Crystal & Symmetry & Theory & Remark & Result \\
\hline
Co7Nb2 & No. 12 & r²SCAN & doubtful; another spin order may be lower & total magnetic moment per formula unit 9.77 μB \\
H6Ni2TiZr & No. 38 & r2SCAN+rVV10 & - & total spin moment per formula unit 0.00 μB \\
CuMnZn2 & No. 47 & PBEsol & doubtful: the cells may differ in a second way, such as a distortion that only some of them made, so their differences needn't come from the stated change; another spin order may be lower & magnetic moment 2.59 μB per formula unit \\
Mn3Zn & No. 123 & r²SCAN & - & total spin moment 3.9 μB/formula unit \\
MoS4V & No. 187 & HSEsol & - & magnetic moment 1.00 μB per formula unit \\
C6Ca3LiN3Sr & No. 160 & r²SCAN & - & total magnetization 0.00 μB per formula unit \\
Mg4O9Sb2 & No. 165 & HSE06 & - & net moment 0.00 μB/formula unit \\
Br4HgLa2S2 & No. 12 & r²SCAN & - & net moment per formula unit 0.00 μB \\
ClCo2I3 & No. 5 & HSE06 & - & total magnetic moment 0.00 μB/formula unit \\
MoO2 & No. 225 & optB88-vdW & - & magnetic moment 2.00 μB per formula unit \\
N4Ti3Zr & No. 166 & r²SCAN & - & total spin moment 0.00 μB/formula unit \\
Fe2MnO4 & No. 160 & r2SCAN+U & - & magnetic moment per formula unit 5.00 μB \\
Co2SnV & No. 225 & PBEsol & - & magnetic moment 2.96 μB/formula unit \\
Cs2F12HfMn3 & No. 166 & r²SCAN & another spin order may be lower & magnetic moment 5.00 μB/formula unit \\
AgP2 & No. 14 & HSEsol & - & magnetic moment 0.00 μB per formula unit \\
Pd2SbSc & No. 225 & r²SCAN & - & net moment per formula unit 0.00 μB \\
O8PbRb2Se2 & No. 166 & r²SCAN & - & total spin moment 0.00 μB/formula unit \\
LuNOV & No. 123 & mTASK & - & net moment m per formula unit 0.00 Bohr magnetons \\
Gd7O20Ti5 & No. 6 & r²SCAN & the magnetic order is undecided & total spin moment 6.00 μB/formula unit \\
Ag24BeSi7O32 & R3 & r²SCAN & the magnetic order is undecided & net magnetic moment 8.88 μB per formula unit \\
O5PtSe & No. 2 & r2SCAN+rVV10 & - & total spin moment 0.00 μB/formula unit \\
Ag2BaGeS4 & No. 23 & r2SCAN+rVV10 & - & net magnetic moment 0.00 μB per formula unit \\
antiperovskite CInSc3 & - & r2SCAN+rVV10 & - & total spin moment 0.00 μB/formula unit \\
Cd2CrFePt2 & No. 160 & RPBE & not the ground state & magnetic moment 7.47 μB/formula unit \\